DFT (LDA) run on La2InScO6 [R3] (remark: doubtful: it includes the strain energy of another functional's geometry) finished: mixing energy relative to In3ScO6 and La3ScO6 in the R3 structure = -79.80 meV per atom